Calculated properties

At the r²SCAN level, monoclinic Al₇Ti [P2/m] shows a volume of the conventional unit cell of 128.1 Å³, a number of atoms in the cell of 8 and a volume per atom of 16.01 Å³.
According to r²SCAN, beta-Ti has a volume of the conventional unit cell of 34.39 Å³, a number of atoms in the cell of 2 and a volume per atom of 17.20 Å³.
According to GGA-PBEsol, ScTiRuB2 [Pmc21] has a volume of the conventional unit cell (10 atoms) of 115.1 Å³ and a volume per atom of 11.51 Å³.
According to GGA-PBEsol, cubic Pt₄ZrY [F-43m] has a volume of the conventional unit cell (Z = 4) of 423.8 Å³ and a volume per atom of 17.66 Å³.
According to PBE+D3(BJ), orthorhombic Sn₂MoNbS₈ [Pmm2] has a volume of the conventional unit cell of 244.9 Å³, a number of atoms in the cell of 12 and a volume per atom of 20.41 Å³.
At the r²SCAN level, triclinic Ba₁₅V₃₂Sb₂O₁₂₈Se₁₅ [P1] shows a volume of the conventional unit cell of 2721 Å³ and a number of formula units Z of 1.
According to GGA-PBEsol, mazorite (Ba₃P₂O₈) has a volume of the conventional unit cell (hexagonal axes) of 560.7 Å³ and a number of formula units Z of 3.
At the SevenNet-l3i5 (machine-learned potential) level, monoclinic VAlO₄ [C2/m] shows a volume of the conventional unit cell (Z = 8) of 549.8 Å³.